{"formula": "rhombohedral ordered Hf0.4Zr0.6N", "sg": "R3m, no. 160", "xc": "r2SCAN meta-GGA", "unit cell volume (hexagonal axes) [Å³]": 357.3, "number of atoms in the cell": 30, "volume per atom [Å³]": 11.91}
{"formula": "monoclinic Ge1 O7 Si1 Y2", "sg": "Cm, no. 8", "xc": "SevenNet-l3i5+D3(BJ) (machine-learned potential)", "volume of the unit cell [Å³]": 302.2, "number of atoms in the cell": 22, "volume per atom [Å³]": 13.74}